formula & space group & system & theory & remark & result \\
\hline
CaZr(BO3)2 & R-3 & - & HSE06 & - & theoretical min. direct gap 6.29 eV \\
Sr2Cu2CoO2S2 & I4/mmm & - & r2SCAN & - & theoretical band-gap energy 1.4 eV \\
AgCu2Ti & I-4m2 & - & r2SCAN+SOC & - & near-Fermi-level density of states (DOS, window half-width ≈ 0.2 eV) 0.787 states/eV per atom; avg. Fermi velocity v_F 2.951 10⁵ m/s \\
CuCoGaF6 & P-31c & - & r2SCAN+U & - & electron effective mass m* 0.54 m₀ \\
amorphous Al80Y12Sc8 oxide & - & - & r2SCAN & a learned potential made the glass & low-frequency dielectric constant 10.956 \\
C6H18Cl2MnN18O4 & P3 & - & r2SCAN+rVV10 & - & EFG tensor eigenvalue V_zz for Mn 2.08 ×10²¹ V/m²; asymmetry parameter of the electric field gradient at Mn 0.00; magnitude of C_Q(Mn) 16.6 MHz; highest NQR transition frequency for Mn 4.98 MHz \\
Zn(BF4)2 & C2/m & - & r2SCAN and r2SCAN+rVV10 & - & ω_LO,max 1338 cm⁻¹ \\
hexagonal InGaO3 & P63/mmc & Mg on Ga's site & HSE06 & - & full width at half maximum of the emission band at 300 K for electron capture at charge 0 0.67 eV \\